H6 Hg1 Ru1 Sr1 [R3m] by DFT-HSE06 → cell volume V (hexagonal axes) 308.0 Å³, number of formula units Z 3
wurtzite boron nitride by revPBE → volume of the conventional unit cell 23.99 Å³, number of formula units Z 2
Ce1 Rb1 S1 Se1 [R3m] by r2SCAN+rVV10 → unit-cell volume (hexagonal axes, Z = 3) 374.3 Å³
C12H12BrP [C2/m] by r2SCAN+rVV10 → volume of the unit cell 1130 Å³, number of formula units Z 4
Cs2 F6 Li1 Mo1 [Fm-3m] by r2SCAN+U → conventional cell volume (Z = 4) 648.0 Å³, volume per atom 16.20 Å³
C4 Cu1 Ir1 [Cmmm] by DFT-PBEsol → unit cell volume 127.6 Å³, number of atoms in the cell 12
As4 Fe3 Mn1 [Pm] by DFT-r2SCAN → unit-cell volume 117.7 Å³, number of formula units Z 1
CdGe8Se2 [P-3m1] by r2SCAN+rVV10 → cell volume 258.5 Å³, number of atoms in the cell 11
MgTe [P-3m1] by HSE06+D3(BJ) → unit-cell volume (4 atoms) 122.6 Å³
La1 Na1 Se1 Te1 [R3m] by DFT-PBEsol → unit cell volume (hexagonal axes) 366.9 Å³, number of formula units Z 3
As1 Ga4 In1 P4 [R3m] by PET-OMat-S (machine-learned potential) → conventional cell volume (hexagonal axes, 30 atoms) 676.1 Å³, volume per atom 22.54 Å³
Mg3Pd20Si6 [F-43m] by DFT-r2SCAN → cell volume (Z = 4) 1777 Å³